{"formula": "(10-10) Mg3La3Pd2In surface", "sg": "#189", "case": "thickness t = 19.6 Å", "xc": "r2SCAN+SOC", "work function [eV]": 2.78}
{"formula": "(0001) alpha-ditantalum carbide surface", "sg": "#164", "case": "outermost layer Ta, subsurface C", "xc": "r2SCAN meta-GGA", "work function [eV]": 4.95}